DFT results

Within PBEsol, ordered Sr0.5Ca0.5P2 (space group C2) (at 3 GPa) is found to have a calculated energy gap of 0.00 eV.